DFT results

Calculations on Ag5Cu (P-3m1) with PET-MAD-S 1.6 (machine-learned potential) yield a lowest optical phonon at the zone centre (negative if imaginary) of 38.52 cm⁻¹. With r²SCAN+rVV10, we obtain for Ge0.24Te0.14Se0.62 glass (remark: a learned potential made the glass) a harmonic heat capacity (100 K) of 0.206 J/(g K), a harmonic heat capacity (150 K) of 0.244 J/(g K), a harmonic heat capacity (200 K) of 0.264 J/(g K), a harmonic heat capacity (250 K) of 0.274 J/(g K), a harmonic heat capacity (300 K) of 0.281 J/(g K) and a harmonic heat capacity (400 K) of 0.287 J/(g K). Calculations on Nb2O7Pb2 (Cmc21) with GGA-PBEsol yield a lowest optical phonon at the zone centre (negative if imaginary) of 29.29 cm⁻¹, a mean electronic relative permittivity of 6.270 and a long-wavelength refractive index (mean over directions) of 2.504. Calculations on As2CaMg4P2Sr (Cm) with GGA-PBEsol yield a longitudinal speed of sound in a polycrystal of 5.838 km/s, a transverse speed of sound in a polycrystal of 3.545 km/s and an elastic Debye temperature of 411.0 K. Calculations on antimony telluride (0001)/mercuric iodide (001) with r²SCAN+rVV10 yield a work of separation of 0.192 J/m², a shortest distance across of 3.82 Å and an interface dipole of -0.0332 eV. With r²SCAN, we obtain for Pd2Pt2Cu (Immm) a states at the Fermi level per eV per atom of its element (Pd 4d) of 1.36, a states at the Fermi level per eV per atom of its element (Pt 5d) of 1.35 and a states at the Fermi level per eV per atom of its element (Cu 3d) of 0.45. With r²SCAN, we obtain for F2LuO6ScSe2 (Pm) a volume of 15 Å³ per atom. With HSE06 + SOC, we obtain for holes in the valence band of Ba8HfO24Ti7 (I4mm) a highest power factor over relaxation time (300 K) of 13 ×10¹⁰ W/(m K² s), a highest power factor over relaxation time (600 K) of 25 ×10¹⁰ W/(m K² s) and a highest power factor over relaxation time (900 K) of 34 ×10¹⁰ W/(m K² s). With r²SCAN, we obtain for K3Ho(PO4)2 (P21/m) a distance to the next valence band of 0.00 eV. With r²SCAN + SOC, we obtain for AsCs3O3 (P213) a r2SCAN gap with the coupling of 3.69 eV. With r²SCAN, we obtain for La2OS2 (Pnma) (at 300 K) a median free path (heat carriers) of 29 nm, a median speed (heat carriers) of 2.2 km/s and a median lifetime (heat carriers) of 13 ps. Calculations on Au3Ca2In2Pd (P3m1) with GGA-PBEsol yield an elastic constant C33 of 116.9 GPa, an elastic constant C44 of 28.64 GPa, a Poisson's ratio (Hill average) of 0.342, a longitudinal speed of sound in a polycrystal of 3.517 km/s, a transverse speed of sound in a polycrystal of 1.725 km/s and an elastic Debye temperature of 208.3 K. With r²SCAN+rVV10, we obtain for CuRbTe (C2/m) an energy above hull of 3 meV/atom, a cohesive energy of 3.17 eV/atom, a density of 4.87 g/cm³ and a formation energy with spin-orbit coupling of -0.679 eV/atom. With HSE, we obtain for Li in an interstitial position (Li_{i}) in R-Nb2O5 (C2/m) a transition level above valence band (+1/0) of 3.79 eV and a transition level below conduction band (+1/0) of 0.02 eV. With r²SCAN, we obtain for CoGe2Hf2 (C2/m) a colour CIELAB (L*) of 75, a colour CIELAB (a*) of 2, a colour CIELAB (b*) of 4 and a colour CIELAB (C*) of 4. Calculations on AgNb4S8 (R3m) with r²SCAN+rVV10 (remark: metallic, and in good metals electrons carry most of the heat) yield a bulk over shear modulus of 1.73, a longitudinal sound speed of 4.55 km/s, a transverse sound speed of 2.60 km/s, a mean sound speed of 2.89 km/s, a Debye temperature of 322 K and a minimum lattice thermal conductivity of 0.76 W/(m K).